Simulation summary

Crystal & Space group & Theory & Result \\
\hline
calcium indium oxide (CaIn$_{2}$O$_{4}$) & Fd$\bar{3}$m & r2SCAN+U & conventional cell volume (Z = 8) 799.1 Å³ \\
Fr$_{2}$VCl$_{5}$ & P4/mmm & r2SCAN+U+rVV10 & conventional cell volume (Z = 1) 270.6 Å³ \\
SiSH$_{2}$ & P4/mmm & PBE & conventional cell volume 50.16 Å³; number of formula units Z 1 \\
CuInSe2 & I-42m & r2SCAN & conventional cell volume (16 atoms) 425.4 Å³ \\